Simulation summary

LiZrIrPb (F-43m) / PET-MAD-S 1.6 (machine-learned potential) / unit cell volume (Z = 4): 282.1 Å³
hexagonal ZnTe (P6_3mc) / Stillinger-Weber (force field) / volume of the unit cell: 113.5 Å³ / number of atoms in the cell: 4 / volume per atom: 28.39 Å³
monoclinic KO (C2/m) / PET-OMat-S+D3(BJ) (machine-learned potential) / cell volume V (8 atoms): 156.6 Å³ / volume per atom: 19.57 Å³
rhombohedral BiAlZn6 (R-3m) / PET-OMAD-S (machine-learned potential) / volume of the conventional unit cell (hexagonal axes): 419.2 Å³ / number of formula units Z: 3
Ni / AM05 / conventional cell volume: 41.41 Å³ / number of atoms in the cell: 4
rhombohedral CuSbTe2 (R3m) / DFT-LDA / volume of the conventional unit cell (hexagonal axes): 364.0 Å³ / number of formula units Z: 3
trigonal Nb3TeBr4Cl3 (P3m1) / r²SCAN+rVV10 / unit cell volume: 288.2 Å³ / number of formula units Z: 1
β-Mg3As2 / r²SCAN+rVV10 / volume of the conventional unit cell (Z = 1): 105.0 Å³
cubic Cu5Sc (F-43m) / r²SCAN-L / volume of the unit cell: 322.9 Å³ / number of formula units Z: 4
Cs2LaBiS4 (P2/m) / GGA-PBEsol / unit-cell volume (8 atoms): 244.5 Å³
cubic Sr3GeO5 (P-43m) / rSCAN / unit cell volume (9 atoms): 149.7 Å³
rhombohedral Mo2Rb3Cl9 (R3m) / GGA-PBE / unit cell volume (hexagonal axes, 42 atoms): 1274 Å³
Zn2SnGeSb4 (I-4) / r2SCAN meta-GGA / unit cell volume: 479.8 Å³ / number of formula units Z: 2
trigonal InCuP2Se6 (P-31c) / SevenNet-l3i5+D3(BJ) (machine-learned potential) / conventional cell volume (Z = 2): 448.5 Å³
LiIrS2 (R-3m) / BEEF-vdW / conventional cell volume (hexagonal axes, 12 atoms): 195.2 Å³
PbBiO2Cl (Cmcm) / r2SCAN meta-GGA / unit cell volume (20 atoms): 394.8 Å³ / volume per atom: 19.74 Å³